First-principles data

When Ti3Ir2PdZnIn2 [Amm2] is calculated with r²SCAN, the unit cell volume is 296.5 Å³ and the number of formula units Z is 2.
When BeGeSb2 [R3m] is calculated with LDA, the unit-cell volume (hexagonal axes) is 290.2 Å³ and the number of atoms in the cell is 12.
We ran GFN1-xTB (tight binding) on Al3PAs2 [Imm2] and found that its unit cell volume (12 atoms) is 258.1 Å³.
When indium gallium zinc oxide [R3m] is calculated with AM05, the conventional cell volume (hexagonal axes) is 249.8 Å³ and the number of formula units Z is 3.
When GeSiC [Imm2] is calculated with vdW-DF-cx, the unit-cell volume (12 atoms) is 173.8 Å³.
We ran r²SCAN on the zirconium gallium germanide ZrGa2Ge [I-4m2] and found that its unit cell volume is 138.0 Å³, its number of formula units Z is 2 and its volume per atom is 17.25 Å³.
We ran MACE-MPA-0 (machine-learned potential) on Sn3Si2GeO12 [P2] and found that its cell volume is 269.5 Å³, its number of atoms in the cell is 18 and its volume per atom is 14.97 Å³.
When Si3Ge5 [Cm] is calculated with GFN1-xTB (tight binding), the cell volume V (16 atoms) is 375.0 Å³ and the volume per atom is 23.43 Å³.
We ran r²SCAN+rVV10 on the barium scandium telluride BaSc2Te4 [Pnma] and found that its volume of the unit cell (Z = 4) is 892.1 Å³.
We ran HSE06 on silver thioaluminate [P3m1] and found that its conventional cell volume is 73.42 Å³ and its number of atoms in the cell is 4.
When B13P2 [R-3m] is calculated with PET-MAD-S 1.6 (machine-learned potential), the unit cell volume (hexagonal axes) is 404.4 Å³ and the number of atoms in the cell is 45.
When the sodium potassium indium fluoride Na2KInF6 [Fm-3m] is calculated with PBEsol, the conventional cell volume is 728.8 Å³, the number of formula units Z is 4 and the volume per atom is 18.22 Å³.
We ran PBE on FePtPdNi intermetallic [Pmmm] and found that its unit cell volume is 54.59 Å³ and its number of formula units Z is 1.
When wurtzite magnesium selenide is calculated with CHGNet 0.3.0 (machine-learned potential), the unit cell volume is 109.0 Å³, the number of atoms in the cell is 4 and the volume per atom is 27.24 Å³.
When Ba2MgCdZn2Se6 [C2/m] is calculated with r²SCAN, the unit cell volume is 623.7 Å³ and the number of formula units Z is 2.
We ran r²SCAN on the strontium calcium silicide SrCa3Si4 [Pmm2] and found that its unit-cell volume (8 atoms) is 197.9 Å³.
We ran PBEsol on HfPtAu7 intermetallic [Imm2] and found that its unit cell volume (Z = 2) is 307.9 Å³.
When the lanthanum cobalt nickel carbide La2CoNiC [P4/mmm] is calculated with HSE06, the volume of the conventional unit cell is 98.23 Å³, the number of formula units Z is 1 and the volume per atom is 19.65 Å³.
We ran r²SCAN on Ru6Pt4CuNiAl4 [I4/mmm] and found that its volume of the unit cell (Z = 2) is 435.9 Å³.
When manganous sulfide [Cmc21] is calculated with PET-OMat-S+D3(BJ) (machine-learned potential) (remark: doubtful), the unit-cell volume (Z = 4) is 172.7 Å³ and the volume per atom is 21.58 Å³.
When Ga3AlP4 [Cm] is calculated with LDA, the unit cell volume (16 atoms) is 316.4 Å³ and the volume per atom is 19.78 Å³.
When the titanium tantalum niobium carbide TiTa4NbC6 [P3m1] is calculated with rMS-RPBEl, the volume of the conventional unit cell (12 atoms) is 131.8 Å³.
We ran SevenNet-l3i5+D3(BJ) (machine-learned potential) on CdZnSeTe [Pmm2] and found that its cell volume V is 113.3 Å³ and its number of atoms in the cell is 4.
We ran PBEsol on Mg2SSe [Cm] and found that its cell volume (24 atoms) is 582.3 Å³.